Calculated properties

At the r²SCAN level, stillwellite-type barium borophosphate (BaBPO5) shows a molar heat capacity at constant volume at 50 K of 24.8 J/(mol K), a molar heat capacity at constant volume at 100 K of 53.6 J/(mol K), a molar heat capacity at constant volume at 200 K of 93.6 J/(mol K), a molar heat capacity at constant volume at 298 K of 122.4 J/(mol K), a molar heat capacity at constant volume at 600 K of 168.0 J/(mol K) and a molar heat capacity at constant volume at 1000 K of 186.4 J/(mol K).
At the r²SCAN level, Pd5Zn [Cmmm] shows a distance to the convex hull of 4 meV atom⁻¹, a cohesive energy of 3.90 eV/atom, a Fermi-level density of states of 1.00 per eV per atom, a bare Sommerfeld coefficient of 14.10 mJ/(mol K²) and a crystallographic density Dx of 11.31 g cm⁻³.
According to r²SCAN, CuAuGa2Se4 [I-42m] has a distance to the convex hull of 68 meV atom⁻¹, a cohesive energy of 3.34 eV/atom, a Fermi-level density of states of 0.005 per eV per atom, a bare Sommerfeld coefficient of 0.096 mJ/(mol K²), a crystallographic density Dx of 6.42 g cm⁻³ and a formation energy with SOC of -0.451 eV/atom.
At the r2SCAN+rVV10 level, RhTe6I3 [R-3c] shows a molar heat capacity at constant volume at 50 K of 129 J/(mol K), a molar heat capacity at constant volume at 100 K of 202 J/(mol K), a molar heat capacity at constant volume at 200 K of 235 J/(mol K), a molar heat capacity at constant volume at 298 K of 243 J/(mol K), a molar heat capacity at constant volume at 600 K of 248 J/(mol K) and a molar heat capacity at constant volume at 1000 K of 249 J/(mol K).
At the r²SCAN level, Cr2RhPt [Pmm2] shows a distance to the convex hull of 34 meV atom⁻¹, a cohesive energy of 4.80 eV/atom, a Fermi-level density of states of 0.74 per eV per atom, a bare Sommerfeld coefficient of 6.96 mJ/(mol K²), a crystallographic density Dx of 11.95 g cm⁻³ and a formation energy with SOC of -0.275 eV/atom.
At the r2SCAN+rVV10 level, YSnSe [P4/nmm] shows a distance to the convex hull of 33 meV atom⁻¹, a cohesive energy of 4.92 eV/atom, a Fermi-level density of states of 0.36 per eV per atom, a bare Sommerfeld coefficient of 2.58 mJ/(mol K²), a crystallographic density Dx of 6.33 g cm⁻³ and a formation energy with SOC of -1.420 eV/atom.
According to r²SCAN, Y2Ni6B [R-3m] has a distance to the convex hull of 79 meV atom⁻¹, a cohesive energy of 5.06 eV/atom, a Fermi-level density of states of 0.37 per eV per atom, a bare Sommerfeld coefficient of 7.83 mJ/(mol K²) and a crystallographic density Dx of 7.66 g cm⁻³.
At the r²SCAN level, Sc3Co2Ge3 [Cmcm] shows a distance to the convex hull of 12 meV atom⁻¹, a cohesive energy of 4.87 eV/atom, a Fermi-level density of states of 0.35 per eV per atom, a bare Sommerfeld coefficient of 6.64 mJ/(mol K²) and a crystallographic density Dx of 5.93 g cm⁻³.
According to r²SCAN, NiPtGa4 [P4/mmm] has a distance to the convex hull of 28 meV atom⁻¹, a cohesive energy of 4.09 eV/atom, a Fermi-level density of states of 0.37 per eV per atom, a bare Sommerfeld coefficient of 5.22 mJ/(mol K²), a crystallographic density Dx of 9.15 g cm⁻³ and a formation energy with SOC of -0.464 eV/atom.
According to PBEsol+DMFT, ZrVPb [I4/mmm] has an electronic specific heat coefficient of 7.005 mJ/(mol K²).
At the r²SCAN level, SrPt2Zn2 [I4/mmm] shows a distance to the convex hull of 14 meV atom⁻¹, a cohesive energy of 3.97 eV/atom, a Fermi-level density of states of 0.32 per eV per atom, a bare Sommerfeld coefficient of 3.80 mJ/(mol K²), a crystallographic density Dx of 10.25 g cm⁻³ and a formation energy with SOC of -0.713 eV/atom.
At the r2SCAN+rVV10 level, Sr4AlSb4 [P42/nmc] shows a distance to the convex hull of 47 meV atom⁻¹, a cohesive energy of 3.57 eV/atom, a Fermi-level density of states of 0.53 per eV per atom, a bare Sommerfeld coefficient of 11.16 mJ/(mol K²), a crystallographic density Dx of 4.59 g cm⁻³ and a formation energy with SOC of -1.055 eV/atom.
According to r²SCAN, ZrPtGa [P-62m] has a distance to the convex hull of 9 meV atom⁻¹, a cohesive energy of 5.81 eV/atom, a Fermi-level density of states of 0.21 per eV per atom, a bare Sommerfeld coefficient of 1.50 mJ/(mol K²), a crystallographic density Dx of 11.2 g cm⁻³ and a formation energy with SOC of -1.069 eV/atom.
According to r2SCAN+rVV10, glassy Hf–Ta–Al–O (19.4 at.% Hf, 9.4 at.% Ta, 3.6 at.% Al and 67.6 at.% O) (remark: a learned potential made the glass) has a vibrational entropy at 300 K of 2.36 k_B per atom and an energy of zero-point motion of 71.3 meV atom⁻¹.
At the r2SCAN+rVV10 level, glassy La–Ti–Si–O (22.2 at.% La, 13 at.% Ti, 1.9 at.% Si and 63 at.% O) (remark: a learned potential made the glass) shows a vibrational entropy at 300 K of 2.68 k_B per atom and an energy of zero-point motion of 62.4 meV atom⁻¹.
At the r²SCAN level, Na3PaPu2S6 [C2/m] shows a distance to the convex hull of 8 meV atom⁻¹, a cohesive energy of 4.70 eV/atom, a Fermi-level density of states of 0.59 per eV per atom, a bare Sommerfeld coefficient of 16.6 mJ/(mol K²), a crystallographic density Dx of 5.68 g cm⁻³ and a formation energy with SOC of -1.860 eV/atom.